Computed values

| compound | space group | theory | remark | total magnetic moment per formula unit [μB] |
|---|---|---|---|---|
| orthorhombic Al<sub>3</sub>SbTe<sub>2</sub>Se | Pca2<sub>1</sub> | r2SCAN+rVV10 | - | 0.00 |
| K2V7O11 | C2 | r2SCAN+U | - | 0.00 |
| cubic Hf<sub>3</sub>ZnN | Pm-3m | r²SCAN | - | 0.00 |
| cubic La<sub>4</sub>CoSn | F-43m | r²SCAN | the magnetic order is undecided | 0.25 |
| C15 LuFe2 | Fd-3m | r2SCAN+D4 | - | 3.71 |
| monoclinic Co<sub>2</sub>Cu<sub>5</sub> | C2/m | PBEsol | another spin order may be lower | 2.99 |
| cubic MnFeAuAl | F-43m | PBE | another spin order may be lower | 4.85 |
| Na4CrH5 | P4/nmm | r²SCAN | - | 0.00 |
| Mg6SeS5 | C2/m | HSE06 | - | 0.00 |
| cubic MoCoSi | F-43m | LDA | doubtful: the smearing may have much effect on the result | 0.00 |
| CaGe2O5 | Pbam | r²SCAN | - | 0.00 |
| orthorhombic Cs<sub>2</sub>H(SH) | Amm2 | r²SCAN | - | 0.00 |